DFT results

1. ErPdCu₄ intermetallic in F4̄3m, #216: r2SCAN meta-GGA ħω_p 4.91 eV, Fermi velocity v_F (rms) 4.43 ×10⁵ m/s, figure of merit ρ_0λ 11.0 ×10⁻¹⁶ Ω m²
2. GeTe2F12 in Pnnm: r2SCAN meta-GGA EFG tensor eigenvalue V_zz for Ge -0.42 ×10²¹ V/m², Ge quadrupolar asymmetry parameter η_Q 0.70, abs(C_Q) for Ge 1.99 MHz, highest zero-field quadrupole resonance frequency of the Ge nuclei 0.318 MHz, EFG tensor eigenvalue V_zz for Te -50.8 ×10²¹ V/m², Te quadrupolar asymmetry parameter η_Q 0.05
3. La₄SbTe₂S in P2/m, #10: HSE06 hybrid DFT electronic DOS in a window of about ±0.4 eV centered on the Fermi energy 0.401 states/eV per atom
4. barium strontium gallium silicide Ba₃SrGa₄Si₄ in P6̄m2, #187, -1.5% uniaxial strain along [0001]: PET-MAD-S 1.6 (machine-learned potential) lowest optical phonon frequency at Γ (imaginary shown as negative) -29.00 cm^-1
5. Cs2Te3 in Cmc21: r2SCAN+rVV10 m*_DOS (electrons) 0.78 m₀, effective density of states in the conduction band at 300 K 1.7e+19 cm⁻³, energy separation between the two lowest conduction bands 0.60 eV, effective mass (holes) 1.6 m₀, hole DOS mass m_dh 3.1 m₀, effective density of states for holes at T = 300 K 1.4e+20 cm⁻³
6. cadmium(II) oxide in I4/m, #87, neutral cadmium vacancy, 24-atom cell, Cd-rich: PET-OMat-S (machine-learned potential) ΔE_f 4.56 eV
7. Sc₄CS₃ in Cmmm, #65: DFT (PBEsol) electronic DOS in a window of about ±0.2 eV centered on the Fermi energy 0.315 states/eV per atom, Hill-averaged shear modulus G_H 82.75 GPa, polycrystalline Young's modulus (Hill) 201.3 GPa, Poisson's ratio from the Hill-averaged bulk and shear moduli 0.216, longitudinal sound velocity v_l (polycrystalline) 7.814 km/s, polycrystalline transverse sound velocity 4.700 km/s
8. In2S3 in R-3c, (10-11) surface, ending in S over In: r2SCAN meta-GGA specific surface energy 0.50 J/m2
9. CaFe2O4-type BaEr₂O₄: r2SCAN meta-GGA average volume per atom 15.1 Å3/atom
10. AgIrSbO₆(101̄0) slab in P3̄1c, #163, terminated by half a plane of Ag₂O₄ over IrSb: r2SCAN meta-GGA mean of the two principal surface stresses (tension positive) -1.1 N/m
11. C₇H₁₀BrNO₄S in P1̄, #2: r2SCAN+rVV10 EFG tensor eigenvalue V_zz for N 2.70 ×10²¹ V/m², N quadrupolar asymmetry parameter η_Q 0.31, abs(C_Q) for N 1.33 MHz, highest zero-field quadrupole resonance frequency of the N nuclei 1.10 MHz, EFG tensor eigenvalue V_zz for S 4.96 ×10²¹ V/m², S quadrupolar asymmetry parameter η_Q 0.38
12. Zn₂Si₂P₃As in C2, #5: PBEsol+D3 m_h* (harmonic average over directions) 0.246 m₀
13. Ti₂Ta₄Nb₅ intermetallic in P1̄, #2: r2SCAN meta-GGA D(E_F) 1.36 per eV per atom
14. tantalum niobium molybdenum phosphide TaNbMoP₃ in Cm, #8, neutral molybdenum-on-tantalum antisite defect, 36-atom cell: DFT (PBEsol) electronic DOS in a window of about ±0.4 eV centered on the Fermi energy 0.401 states/eV per atom
15. WNi₃Rh intermetallic in P2₁/m, #11: r2SCAN meta-GGA elastic stiffness C44 64.1 GPa, elastic stiffness C55 87.3 GPa, elastic stiffness C66 75.2 GPa, elastic stiffness C15 -16.4 GPa, elastic stiffness C25 4.5 GPa, elastic stiffness C35 0.6 GPa
16. Fe₅SiB₂(211) slab in I4/mcm, #140: r2SCAN meta-GGA specific surface energy 2.46 J/m2
17. lithium thallium neptunium telluride Li₂Tl₂NpTe₄ in C2/m, #12: r2SCAN+rVV10 occupation n_5s per Te atom 1.7, occupied Te 5s band center relative to the valence band maximum -9.96 eV, occupation n_5p per Te atom 4.5, occupied Te 5p band center relative to the valence band maximum -1.42 eV
18. monoclinic HfO2 in P21/c, Mg on Hf's site next to Si on Hf's site: HSE06 hybrid DFT (remark: the host may rearrange around Mg_Hf–Si_Hf(0)) binding energy of the complex (> 0 is attractive) for neutral pair from neutral constituents 1.21 eV
19. copper nickel fluoride CuNiF₄ in P2₁/c, #14: r2SCAN+U r.m.s. amplitude of vibration of copper parallel to the a axis at 298 K 0.078 Å, root-mean-square displacement of copper atoms along b at 298 K 0.086 Å, rms vibrational amplitude of copper in the c direction at 298 K 0.088 Å, r.m.s. amplitude of vibration of nickel parallel to the a axis at 298 K 0.074 Å, root-mean-square displacement of nickel atoms along b at 298 K 0.078 Å, rms vibrational amplitude of nickel in the c direction at 298 K 0.077 Å
20. Lu₂Ni₂Al intermetallic in Immm, #71: r2SCAN meta-GGA width of the energy range where the principal components of Re ε differ in sign 0.00 eV, mean ε2 over 800–2500 nm (interband only, no Drude term) 35
21. zirconium fluoride in P2₁/c, #14: r2SCAN meta-GGA highest phonon frequency ω_max 665 cm^-1, highest LO phonon frequency at Γ 665 cm^-1, mean vibrational frequency 306 cm^-1, θ_D (from mean phonon frequency) 587 K, largest phonon band gap 76 cm^-1, ZPE 56.9 meV/atom
22. calcium bromide CaBr₄ in P1̄, #2: r2SCAN+rVV10 formation energy relative to the convex hull 16 meV/atom, cohesive energy E_c 2.99 eV/atom, ρ 3.91 g/cc
23. Zr4CdGa in I422, +1% uniaxial strain along [110]: HSE06 hybrid DFT average volume per atom 21.5 Å3/atom
24. CoPd₂ intermetallic in Immm, #71: r2SCAN meta-GGA mean ε2 over 800–2500 nm (interband only, no Drude term) 34